| crystal | symmetry | case | method | remark | result | lab value |
|---|---|---|---|---|---|---|
| rhombohedral PbK2Se2O8 | #166 | biaxially strained by -2.4% in the (11-20) plane, cell otherwise fixed | DFT (r2SCAN) | without LO-TO splitting | maximum zone-center phonon frequency (no LO-TO splitting) 906 cm⁻¹ | - |
| hexagonal Zr4SiC2 | #194 | - | DFT (r2SCAN) | - | formation energy per atom -0.8 eV/atom | - |
| monoclinic AgLaCaTe3 | #11 | - | r2SCAN+rVV10 shifted to the HSE06 gap | - | principal index of refraction at λ = 589 nm with vibration direction 6° from c 3.21; RI at 589 nm (along b) 3.35; refractive index at 589 nm nearly normal to the bc plane 3.42 | - |
| orthorhombic RbSb | #19 | - | r2SCAN+rVV10 | - | modulus of rigidity 6.0 GPa; Young's modulus (Y) 15.9 GPa; Poisson's coefficient ν 0.32; density 4.11 g/cm^3; bulk modulus of elasticity 14.7 GPa; universal elastic anisotropy (AU) 1.1 | density 4.08 g/cm³ (X-ray) |
| monoclinic ordered Ga0.25Al0.75N | #8 | H interstitial | hybrid DFT (HSE06) | - | transition level ε(-1/+1) measured from the VBM 2.97 eV; transition level ε(-1/+1) measured down from the CBM 1.91 eV | - |
| rhombohedral ordered Cd0.8Zn0.2O | #160 | - | hybrid DFT (HSE06) | - | average volume per atom 15 Å³/atom | - |
| tetragonal Pt7ZrCa2P3 | #119 | - | DFT (r2SCAN) | - | principal EFG component Vzz at the Ca site -0.60 ×10²¹ V/m²; EFG asymmetry parameter η at the Ca site 0.11; abs(CQ) for Ca 0.587 MHz; highest zero-field quadrupole resonance frequency of the Ca nuclei 0.126 MHz; principal EFG component Vzz at the Zr site -0.35 ×10²¹ V/m²; EFG asymmetry parameter η at the Zr site 0.00 | - |
| monoclinic Al8N4AsP3 | #8 | under uniaxial strain of +0.75% in the [010] direction | DFT (PBEsol) | - | average volume per atom 15 Å³/atom | - |
| Mg8InBi6 | R-3 | - | r2SCAN+rVV10 | - | color coordinate L* 77; a* (CIELAB colour) -3; CIELAB b* -6; chroma in the CIE L*a*b* colour space 7 | - |
| high-temperature Ta3LiO8 | #51 | - | r2SCAN+SOC | - | spin-splitting energy ΔE (VB) 0.00 meV; k-linear spin-splitting coefficient of the valence band 0.00 eV Å; spin-splitting energy ΔE (CB) 0.00 meV; conduction-band spin-splitting coefficient α 0.00 eV Å | - |
| monoclinic ordered ZrSe2.5S0.5 | #6 | - | GFN1-xTB (tight binding) | - | calculated band gap Eg 0.2 eV | - |
| monoclinic MnCaB2O5 | #14 | - | r2SCAN+U | without LO-TO splitting | maximum zone-center phonon frequency (no LO-TO splitting) 1448 cm⁻¹ | - |
| tetragonal AuNa2PO4 | #121 | - | r2SCAN+D3(BJ)-ATM | - | average electronic part of the relative permittivity 3.385; directionally averaged long-wavelength refractive index 1.840 | - |
| hexagonal PdMg6Sb2 | #189 | - | DFT (r2SCAN) | - | 11 component of the elastic stiffness tensor in Voigt notation 86.2 GPa; 12 component of the elastic stiffness tensor in Voigt notation 47.1 GPa; 13 component of the elastic stiffness tensor in Voigt notation 33.3 GPa; 33 component of the elastic stiffness tensor in Voigt notation 81.8 GPa; 44 component of the elastic stiffness tensor in Voigt notation 19.1 GPa | - |
| Ru3Sn7 | Im-3m | - | r2SCANh | - | formation energy per atom -0.2 eV/atom | - |
| orthorhombic NiNbP | #62 | - | DFT (r2SCAN) | - | average phonon wavenumber 240 cm⁻¹; TD derived from the average phonon frequency 460 K; maximum phonon gap 65 cm⁻¹; zero-point energy (ZPE) 44.6 meV per atom; constant-volume specific heat (Cv, 298 K) 0.362 J/(g K) | - |